DFT (LDA) gives Ga2 P3 Sc1 Zr6 (C2/m) a density of states within about 0.4 eV of the Fermi level of 0.807 states/eV per atom.